{"compound": "monoclinic Y2VO5", "space_group": "C2/c", "method": "r2SCAN+U shifted to the HSE06 gap", "optical absorption edge at 1 μm⁻¹ (direct transitions only) [eV]": 2.88, "computed offset of the absorption onset above the band gap [eV]": 0.09, "optical absorption edge at 10 μm⁻¹ (direct transitions only) [eV]": 5.66, "α_dir(589 nm) [per μm]": 0.00, "ideal solar conversion efficiency of a 0.5 micron thick PV cell without phonon-assisted absorption [%]": 2.7}
{"compound": "Na2AgCaBr5", "space_group": "Cmc21", "method": "r2SCAN+rVV10 shifted to the HSE06 gap", "optical absorption edge at 1 μm⁻¹ (direct transitions only) [eV]": 4.27, "computed offset of the absorption onset above the band gap [eV]": 0.17, "optical absorption edge at 10 μm⁻¹ (direct transitions only) [eV]": 5.42, "α_dir(589 nm) [per μm]": 0.00, "ideal solar conversion efficiency of a 0.5 micron thick PV cell without phonon-assisted absorption [%]": 0.0}
{"compound": "monoclinic RaSeF", "space_group": "C2/m", "method": "r2SCAN+rVV10 shifted to the HSE06 gap", "optical absorption edge at 1 μm⁻¹ (direct transitions only) [eV]": 2.97, "computed offset of the absorption onset above the band gap [eV]": 0.21, "optical absorption edge at 10 μm⁻¹ (direct transitions only) [eV]": 3.50, "α_dir(589 nm) [per μm]": 0.00, "ideal solar conversion efficiency of a 0.5 micron thick PV cell without phonon-assisted absorption [%]": 4.4}
{"compound": "tetragonal Na4GeS4", "space_group": "P-421c", "method": "r2SCAN shifted to the HSE06 gap", "optical absorption edge at 1 μm⁻¹ (direct transitions only) [eV]": 3.91, "computed offset of the absorption onset above the band gap [eV]": 0.36, "optical absorption edge at 10 μm⁻¹ (direct transitions only) [eV]": 4.32, "α_dir(589 nm) [per μm]": 0.00, "ideal solar conversion efficiency of a 0.5 micron thick PV cell without phonon-assisted absorption [%]": 0.4}
{"compound": "triclinic cadmium pyrovanadate", "space_group": "P-1", "method": "r2SCAN shifted to the HSE06 gap", "optical absorption edge at 1 μm⁻¹ (direct transitions only) [eV]": 4.20, "computed offset of the absorption onset above the band gap [eV]": 0.04, "optical absorption edge at 10 μm⁻¹ (direct transitions only) [eV]": 4.42, "α_dir(589 nm) [per μm]": 0.00, "ideal solar conversion efficiency of a 0.5 micron thick PV cell without phonon-assisted absorption [%]": 0.0}
{"compound": "orthorhombic AlBr2Cl", "space_group": "Amm2", "method": "r2SCAN+rVV10 shifted to the HSE06 gap", "optical absorption edge at 1 μm⁻¹ (direct transitions only) [eV]": 5.69, "computed offset of the absorption onset above the band gap [eV]": 1.36, "optical absorption edge at 10 μm⁻¹ (direct transitions only) [eV]": 6.31, "α_dir(589 nm) [per μm]": 0.00, "ideal solar conversion efficiency of a 0.5 micron thick PV cell without phonon-assisted absorption [%]": 0.0}
{"compound": "Na3ReF8", "space_group": "I4/mmm", "method": "r2SCAN shifted to the HSE06 gap", "optical absorption edge at 1 μm⁻¹ (direct transitions only) [eV]": 3.94, "computed offset of the absorption onset above the band gap [eV]": 0.03, "optical absorption edge at 10 μm⁻¹ (direct transitions only) [eV]": 6.51, "α_dir(589 nm) [per μm]": 0.00, "ideal solar conversion efficiency of a 0.5 micron thick PV cell without phonon-assisted absorption [%]": 0.0}
{"compound": "orthorhombic CsBBr3", "space_group": "Pnnm", "method": "r2SCAN+rVV10 shifted to the HSE06 gap", "optical absorption edge at 1 μm⁻¹ (direct transitions only) [eV]": 5.42, "computed offset of the absorption onset above the band gap [eV]": 0.11, "optical absorption edge at 10 μm⁻¹ (direct transitions only) [eV]": 5.71, "α_dir(589 nm) [per μm]": 0.00, "ideal solar conversion efficiency of a 0.5 micron thick PV cell without phonon-assisted absorption [%]": 0.0}